DFT results

| Formula | Symmetry | Theory | Result |
|---|---|---|---|
| Ra2AmReO6 | #225 | DFT-r2SCAN | total DOS at the Fermi energy calculated with SOC 0.29 per eV per atom |
| Sr4Pt3Au | Pmm2 | DFT-r2SCAN | d_NN(Pt–Au) 2.82 Å; nearest-neighbour Pt–Pt distance 2.83 Å; d_NN(Sr–Pt) 3.12 Å |
| BaIr2GaGe | #107 | DFT-r2SCAN | reflectance dip wavelength 500 nm; reflectivity at the bottom of the spectral dip 40 % |
| HgCdS2 | #156 | r²SCAN+rVV10 | pressure coefficient dω/dp of the highest optical phonon 7.1 cm-1/GPa; Grüneisen parameter of the highest-frequency mode 1.49; lowest mode Grüneisen parameter γ_i, excluding modes below 50 cm-1 1.0; bulk modulus of elasticity 62 GPa |